Computed values

At the LDA level, Ti2WAl in P4/mmm shows a density of states within about 0.2 eV of the Fermi level of 0.598 states/eV per atom, a mean Fermi velocity of 3.911 10⁵ m/s, a shear modulus (Hill average) of 78.01 GPa, a Young's modulus (Hill average) of 201.7 GPa, an elastic constant C11 of 262.3 GPa and an elastic constant C12 of 128.4 GPa. At the r2SCAN+DMFT at 600 K with U = 7 eV and a fixed double counting, paramagnetic level, Ni2Pd11Sb2 in C2/m, No. 12 (u: 7.0, double counting: fixed, bands: r2scan, kelvin: 600) shows a paramagnet's gap by DMFT of 0.0 eV, a paramagnet's largest lasting local moment along one axis by DMFT of 0.66 μB and a largest instantaneous local moment along one axis by DMFT of 1.05 μB. At the r2SCAN level, Sr2BiRuO6 in C2/m, No. 12 shows a hole mass (at 11° from c) of 0.31 m_e, a hole mass (along b) of 0.78 m_e and a hole mass (at 11° from the normal to the bc plane) of 0.97 m_e. At the vdW-DF-cx level, Hf3NbC2N2 in P-6m2, No. 187 shows a calculated band gap of 0.00 eV. According to PET-OMat-S (machine-learned potential), CsK2Au3Sb2 in R-3m, No. 166 has a lowest optical phonon at the zone centre (negative if imaginary) of 26.55 cm⁻¹. According to r2SCAN, W2Ni3Ir4 in C2/m, No. 12 has a wavelength (dip in reflectance) of 550 nm and a reflectance (dip in reflectance) of 58 %. At the r2SCAN+U level, Cr3(PO4)2 in P-1, No. 2 shows an electron density of states mass of 11 m_e, an effective density of conduction states at 300 K of 8.8e+20 per cm³, a distance to the next conduction band of its spin of 0.03 eV, a hole mass of 9.2 m_e, a hole density of states mass of 7.5 m_e and an effective density of valence states at 300 K of 5.2e+20 per cm³. According to r2SCAN, Y2Ga3 in Fdd2, No. 43 has a plasma frequency of 2.84 eV, a rms Fermi velocity of 3.24 ×10⁵ m/s, a resistivity times mean free path of 22.1 ×10⁻¹⁶ Ω m², a lowest plasma frequency of 2.12 eV, a highest plasma frequency of 3.28 eV and a resistivity times mean free path along best axis of 17.5 ×10⁻¹⁶ Ω m². At the r2SCAN shifted to the HSE06 gap level, RbNa2LiF4 in Cmcm, No. 63 shows a refractive index at 589 nm (along a) of 1.39, a refractive index at 589 nm (along b) of 1.39 and a refractive index at 589 nm (along c) of 1.38. At the r2SCAN level, LiNi16Ge15 in Pm, No. 6 shows a magnetic moment of 0.00 μB/atom. According to r2SCAN, HfGa2 in Cmmm, No. 65 has an electrons per atom (filled shells, Hf 5d) of 3.3, a band centre from the Fermi level (filled shells, Hf 5d) of -2.52 eV, an electrons per atom (filled shells, Ga 4s) of 1.0, a band centre from the Fermi level (filled shells, Ga 4s) of -6.74 eV, an electrons per atom (filled shells, Ga 4p) of 2.1 and a band centre from the Fermi level (filled shells, Ga 4p) of -3.69 eV. At the r2SCAN level, Au8Zn2Al3 in Cmmm, No. 65 shows a colour CIELAB (L*) of 91, a colour CIELAB (a*) of 0.00, a colour CIELAB (b*) of 5 and a colour CIELAB (C*) of 5. At the the study of a defect in HSE06 (with r2SCAN's lattice and size correction) level, niobium replacing silicon (Nb_Si) in BeZnSi2As4 in I-4, No. 82 shows a defect's donor level by HSE06, below the conduction-band bottom of 1.40 eV, a defect's acceptor level by HSE06, above the valence-band top of 1.02 eV and a defect's deepest level by HSE06, from the nearer band edge of 0.74 eV. According to r2SCAN + spin-orbit coupling, hole-type charge carriers in monoclinic ZrO2 in P2_1/c, No. 14 has a Seebeck coefficient at 900 K (doping 1e+18 per cm³) of 792 μV/K, a Seebeck coefficient at 900 K (doping 1e+19 per cm³) of 594 μV/K, a Seebeck coefficient at 900 K (doping 1e+20 per cm³) of 395 μV/K and a Seebeck coefficient at 900 K (doping 1e+21 per cm³) of 199 μV/K. At the r2SCAN+rVV10 level, tetragonal yttrium disilicide (001) on a tetragonal zirconia(001) substrate shows a shortest distance across of 1.77 Å and an interface dipole of 0.314 eV. According to r2SCAN+rVV10, NaBaAuSnS4 in I-4, No. 82 has a quadrupole coupling size (S) of 20.1 MHz and a highest NQR line (S) of 10.5 MHz. At the r2SCAN level, SrIr3Si7 in R-3c, No. 167 shows a shear modulus of 103 GPa, a Young's modulus of 257 GPa, a Poisson ratio of 0.25, a density of 8.34 g/cm³, a hydrostatic bulk modulus of 171 GPa and a universal anisotropy index of 0.04. According to r2SCAN, Mg2Ti3O8 in P6_3mc, No. 186 has a refractive indices for light polarised (across c) of 2.283 and a refractive indices for light polarised (along c) of 1.822. At the HSE06 level, CuInSe2 in R-3m, No. 166 (biaxially strained by +3% in the (0001) plane) shows a density of states within about 0.2 eV of the Fermi level of 0.225 states/eV per atom, a mean Fermi velocity of 3.643 10⁵ m/s, an energy relative to the unstrained cell of 14.16 meV/atom and a mean in-plane stress, positive in tension of 3.616 GPa. At the r2SCAN and HSE06 level, yttrium francisite (YCu3O2(SeO3)2Cl) shows an electronic permittivity of 3.72, a refractive index of 1.93, a birefringence of 0.073, a reflectance below the gap of 0.100, an electronic polarisability of 23.6 Å³ per formula unit and a highest polar longitudinal frequency of 825 cm-1. At the r2SCAN+rVV10 level, K2Ag2HgCl6 in C2/m, No. 12 shows an electrons per atom (filled shells, K 3p) of 6.0, a band centre from the valence band top (filled shells, K 3p) of -12.32 eV, an electrons per atom (filled shells, Ag 4d) of 9.9, a band centre from the valence band top (filled shells, Ag 4d) of -1.75 eV, an electrons per atom (filled shells, Hg 5d) of 9.9 and a band centre from the valence band top (filled shells, Hg 5d) of -6.05 eV. According to r2SCAN + spin-orbit coupling, electron carriers in CdZnS2 in Pmc2_1, No. 26 has a Seebeck coefficient at 900 K (doping 1e+18 per cm³) of -421 μV/K, a Seebeck coefficient at 900 K (doping 1e+19 per cm³) of -230 μV/K and a Seebeck coefficient at 900 K (doping 1e+20 per cm³) of -83 μV/K. According to r2SCAN, PbGe3Si2N8 in R3m, No. 160 has a calculated band gap of 2.04 eV. According to r2SCAN, ScZn2Sn2 in Cmcm has a states at the Fermi level per eV per atom of its element (Sc 3d) of 0.49, a states at the Fermi level per eV per atom of its element (Zn 3d) of 0.004, a states at the Fermi level per eV per atom of its element (Sn 5s) of 0.035 and a states at the Fermi level per eV per atom of its element (Sn 5p) of 0.20.